hafnium lanthanum zirconium aluminum oxynitride glass (La/(Hf+La+Zr+Al) = 0.21, Zr/(Hf+La+Zr+Al) = 0.17, Al/(Hf+La+Zr+Al) = 0.13, N/(N+O) = 0.06) / r2SCAN+rVV10 (remark: a learned potential made the glass) / average Z*(Al) 2.91 e / average Z*(Hf) 4.83 e / average Z*(La) 4.25 e / average Z*(N) -3.06 e / average Z*(O) -2.47 e / average Z*(Zr) 4.92 e
a-S0.62As0.38 / r2SCAN+rVV10 (remark: a learned potential made the glass) / average Z*(As) 1.94 e / average Z*(S) -1.19 e
amorphous Si28Sb14Ge12Se46 / r2SCAN+rVV10 (remark: a learned potential made the glass) / average Z*(Ge) 1.06 e / average Z*(Sb) 0.42 e / average Z*(Se) -1.45 e / average Z*(Si) 1.76 e
a-Si0.8B0.2Ox / r2SCAN+rVV10 (remark: a learned potential made the glass; the cells have voids) / average Z*(B) 2.17 e / average Z*(O) -1.58 e / average Z*(Si) 3.21 e
amorphous zirconium magnesium strontium oxynitride (Zr0.8Mg0.12Sr0.08O1.377N0.282) / r2SCAN+rVV10 (remark: a learned potential made the glass) / average Z*(Mg) 2.17 e / average Z*(N) -3.17 e / average Z*(O) -2.56 e / average Z*(Sr) 2.68 e / average Z*(Zr) 4.94 e
amorphous indium gallium oxide (In0.74Ga0.26O1.5) / r2SCAN+rVV10 (remark: a learned potential made the glass) / average Z*(Ga) 2.94 e / average Z*(In) 3.25 e / average Z*(O) -2.12 e
a-Zr-Hf-O (cation ratio Zr:Hf = 93:7) / r2SCAN+rVV10 (remark: a learned potential made the glass) / average Z*(Hf) 5.02 e / average Z*(O) -2.59 e / average Z*(Zr) 5.19 e
a-Zn0.42Ga0.3Sn0.28O1.43 / r2SCAN+rVV10 (remark: a learned potential made the glass) / average Z*(Ga) 2.96 e / average Z*(O) -2.03 e / average Z*(Sn) 3.93 e / average Z*(Zn) 2.13 e
silicon aluminum boron oxynitride glass (Al/(Si+Al+B) = 0.22, B/(Si+Al+B) = 0.22, N/(N+O) = 0.22) / r2SCAN+rVV10 (remark: a learned potential made the glass) / average Z*(Al) 2.69 e / average Z*(B) 2.10 e / average Z*(N) -1.99 e / average Z*(O) -1.72 e / average Z*(Si) 3.21 e
a-Sn0.58Ga0.22Al0.2O1.79 / r2SCAN+rVV10 (remark: a learned potential made the glass) / average Z*(Al) 2.98 e / average Z*(Ga) 3.08 e / average Z*(O) -2.03 e / average Z*(Sn) 4.04 e
amorphous B65Al19Si10Mg6 oxide / r2SCAN+rVV10 (remark: a learned potential made the glass) / average Z*(Al) 2.73 e / average Z*(B) 2.18 e / average Z*(Mg) 2.04 e / average Z*(O) -1.56 e / average Z*(Si) 3.18 e
a-TiTeOx (Ti:Te = 22:78) / r2SCAN+rVV10 (remark: a learned potential made the glass) / average Z*(O) -2.34 e / average Z*(Te) 4.54 e / average Z*(Ti) 5.27 e
a-Zr-Hf-O (cation ratio Zr:Hf = 85:15) / r2SCAN+rVV10 (remark: a learned potential made the glass) / average Z*(Hf) 5.11 e / average Z*(O) -2.59 e / average Z*(Zr) 5.18 e
a-Te0.51As0.26Si0.23 / r2SCAN+rVV10 (remark: a learned potential made the glass) / average Z*(As) 0.01 e / average Z*(Si) 1.75 e / average Z*(Te) -0.77 e
a-S0.84As0.16 / r2SCAN+rVV10 (remark: a learned potential made the glass) / average Z*(As) 1.67 e / average Z*(S) -0.32 e
a-Ga0.23La0.22Te0.55O1.78 / r2SCAN+rVV10 (remark: a learned potential made the glass) / average Z*(Ga) 3.10 e / average Z*(La) 4.30 e / average Z*(O) -2.10 e / average Z*(Te) 3.80 e
a-ZrSiHfOx (Zr:Si:Hf = 69:25:6) / r2SCAN+rVV10 (remark: a learned potential made the glass) / average Z*(Hf) 4.97 e / average Z*(O) -2.36 e / average Z*(Si) 3.63 e / average Z*(Zr) 5.08 e
a-HfZrTiOx (Hf:Zr:Ti = 53:34:13) / r2SCAN+rVV10 (remark: a learned potential made the glass) / average Z*(Hf) 5.10 e / average Z*(O) -2.53 e / average Z*(Ti) 4.76 e / average Z*(Zr) 5.17 e
amorphous silicon calcium oxynitride (Si0.62Ca0.38O1.138N0.321) / r2SCAN+rVV10 (remark: a learned potential made the glass) / average Z*(Ca) 2.36 e / average Z*(N) -2.13 e / average Z*(O) -1.85 e / average Z*(Si) 3.06 e
amorphous aluminum silicon oxynitride (Al0.5Si0.5O0.7N0.7) / r2SCAN+rVV10 (remark: a learned potential made the glass) / average Z*(Al) 2.80 e / average Z*(N) -2.28 e / average Z*(O) -1.97 e / average Z*(Si) 3.16 e
a-Ti0.59Pb0.41O1.59 / r2SCAN+rVV10 (remark: a learned potential made the glass) / average Z*(O) -2.64 e / average Z*(Pb) 3.28 e / average Z*(Ti) 4.82 e
amorphous Sb33As17Se50 / r2SCAN+rVV10 (remark: a learned potential made the glass) / average Z*(As) 0.44 e / average Z*(Sb) 2.95 e / average Z*(Se) -2.10 e
amorphous Hf60Al40 oxynitride with 50% N / r2SCAN+rVV10 (remark: a learned potential made the glass) / average Z*(Al) 2.94 e / average Z*(Hf) 4.62 e / average Z*(N) -3.00 e / average Z*(O) -2.48 e
amorphous Al54Hf26Si12La8 oxide / r2SCAN+rVV10 (remark: a learned potential made the glass) / average Z*(Al) 2.85 e / average Z*(Hf) 4.58 e / average Z*(La) 4.08 e / average Z*(O) -2.04 e / average Z*(Si) 3.30 e
a-Hf0.64Zr0.24Mg0.12O1.88 / r2SCAN+rVV10 (remark: a learned potential made the glass) / average Z*(Hf) 4.93 e / average Z*(Mg) 2.21 e / average Z*(O) -2.47 e / average Z*(Zr) 5.08 e
a-In0.71Ge0.29O1.65 / r2SCAN+rVV10 (remark: a learned potential made the glass) / average Z*(Ge) 3.45 e / average Z*(In) 3.31 e / average Z*(O) -2.04 e
a-Al0.74Si0.18Y0.08O1.59 / r2SCAN+rVV10 (remark: a learned potential made the glass) / average Z*(Al) 2.77 e / average Z*(O) -1.83 e / average Z*(Si) 3.17 e / average Z*(Y) 3.59 e
amorphous Si88Ti12 oxide / r2SCAN+rVV10 (remark: a learned potential made the glass; the cells have voids) / average Z*(O) -1.70 e / average Z*(Si) 3.34 e / average Z*(Ti) 3.70 e
a-Se0.72Te0.2Ge0.08 / r2SCAN+rVV10 (remark: a learned potential made the glass) / average Z*(Ge) 2.49 e / average Z*(Se) -0.53 e / average Z*(Te) 0.92 e
a-Se0.42Ge0.3Te0.18P0.1 / r2SCAN+rVV10 (remark: a learned potential made the glass) / average Z*(Ge) 2.28 e / average Z*(P) 0.40 e / average Z*(Se) -1.47 e / average Z*(Te) -0.55 e
a-Al0.87Mg0.13Ox / r2SCAN+rVV10 (remark: a learned potential made the glass) / average Z*(Al) 2.72 e / average Z*(Mg) 2.03 e / average Z*(O) -1.83 e
amorphous Si74Al26 oxide / r2SCAN+rVV10 (remark: a learned potential made the glass; the cells have voids) / average Z*(Al) 2.64 e / average Z*(O) -1.62 e / average Z*(Si) 3.17 e